Task: estimate the r2SCAN+rVV10 result for Pa2SeBr8 in C2/m.
Answer: E above hull 63 meV atom⁻¹, cohesive energy 4.06 eV atom⁻¹, crystallographic density Dx 4.47 g/cm³ and formation enthalpy with spin-orbit coupling -1.504 eV atom⁻¹

Task: estimate the r2SCAN meta-GGA result for NaPmSe2O8 in I-4m2 (remark: 4f levels left out).
Answer: E above hull 0.0 meV atom⁻¹ and crystallographic density Dx 4.52 g/cm³